Task: estimate the r²SCAN result for TaVN (Cm).
Answer: volume of the unit cell (Z = 6) 215.2 Å³